{"compound": "AlSiCN", "space_group": "P3m1", "system": "at 600 K", "method": "r2SCAN", "upper cut-off frequency enclosing 50% of the integrated spectral thermal conductivity κ(ω) for 100 nm grains [1/cm]": 273, "upper cut-off frequency enclosing 90% of the integrated spectral thermal conductivity κ(ω) for 100 nm grains [1/cm]": 471}
{"compound": "orthorhombic Sm₂TiO₅", "system": "T/K = 300", "method": "r2SCAN", "upper cut-off frequency enclosing 50% of the integrated spectral thermal conductivity κ(ω) for 100 nm grains [1/cm]": 75, "upper cut-off frequency enclosing 90% of the integrated spectral thermal conductivity κ(ω) for 100 nm grains [1/cm]": 256}
{"compound": "SrNi(SeO₄)₂", "space_group": "R3̄, No. 148", "system": "T/K = 300", "method": "r²SCAN+U", "upper cut-off frequency enclosing 50% of the integrated spectral thermal conductivity κ(ω) for 100 nm grains [1/cm]": 65, "upper cut-off frequency enclosing 90% of the integrated spectral thermal conductivity κ(ω) for 100 nm grains [1/cm]": 221}
{"compound": "Zn2AlO2N", "space_group": "Cmc21", "system": "at 300 K", "method": "r2SCAN", "upper cut-off frequency enclosing 50% of the integrated spectral thermal conductivity κ(ω) for 100 nm grains [1/cm]": 94, "upper cut-off frequency enclosing 90% of the integrated spectral thermal conductivity κ(ω) for 100 nm grains [1/cm]": 184}
{"compound": "AlCrSe₃", "space_group": "Pnma, No. 62", "system": "T/K = 300", "method": "r2SCAN", "upper cut-off frequency enclosing 50% of the integrated spectral thermal conductivity κ(ω) for 100 nm grains [1/cm]": 68, "upper cut-off frequency enclosing 90% of the integrated spectral thermal conductivity κ(ω) for 100 nm grains [1/cm]": 119}
{"compound": "Bi₄MgTe₇", "space_group": "P3̄m1, No. 164", "system": "T/K = 300", "method": "r²SCAN+rVV10", "upper cut-off frequency enclosing 50% of the integrated spectral thermal conductivity κ(ω) for 100 nm grains [1/cm]": 34, "upper cut-off frequency enclosing 90% of the integrated spectral thermal conductivity κ(ω) for 100 nm grains [1/cm]": 92}
{"compound": "NiSi", "space_group": "Pmmn", "system": "at 600 K", "method": "r2SCAN", "upper cut-off frequency enclosing 50% of the integrated spectral thermal conductivity κ(ω) for 100 nm grains [1/cm]": 116, "upper cut-off frequency enclosing 90% of the integrated spectral thermal conductivity κ(ω) for 100 nm grains [1/cm]": 207}
{"compound": "PtGeO₄", "space_group": "C2/m, No. 12", "system": "T/K = 300", "method": "r²SCAN+rVV10", "upper cut-off frequency enclosing 50% of the integrated spectral thermal conductivity κ(ω) for 100 nm grains [1/cm]": 113, "upper cut-off frequency enclosing 90% of the integrated spectral thermal conductivity κ(ω) for 100 nm grains [1/cm]": 236}
{"compound": "FeSnF₆", "space_group": "P1̄, No. 2", "system": "T/K = 300", "method": "r²SCAN+U", "upper cut-off frequency enclosing 50% of the integrated spectral thermal conductivity κ(ω) for 100 nm grains [1/cm]": 64, "upper cut-off frequency enclosing 90% of the integrated spectral thermal conductivity κ(ω) for 100 nm grains [1/cm]": 241}
{"compound": "BaCo2V2O8", "space_group": "I41/acd", "system": "at 300 K", "method": "r²SCAN+U", "upper cut-off frequency enclosing 50% of the integrated spectral thermal conductivity κ(ω) for 100 nm grains [1/cm]": 59, "upper cut-off frequency enclosing 90% of the integrated spectral thermal conductivity κ(ω) for 100 nm grains [1/cm]": 241}
{"compound": "Y₂Se₃", "space_group": "Fddd, No. 70", "system": "T/K = 300", "method": "r²SCAN+rVV10", "upper cut-off frequency enclosing 50% of the integrated spectral thermal conductivity κ(ω) for 100 nm grains [1/cm]": 50, "upper cut-off frequency enclosing 90% of the integrated spectral thermal conductivity κ(ω) for 100 nm grains [1/cm]": 124}
{"compound": "AgPtF₆", "space_group": "P1̄, No. 2", "system": "T/K = 300", "method": "r2SCAN", "upper cut-off frequency enclosing 50% of the integrated spectral thermal conductivity κ(ω) for 100 nm grains [1/cm]": 47, "upper cut-off frequency enclosing 90% of the integrated spectral thermal conductivity κ(ω) for 100 nm grains [1/cm]": 198}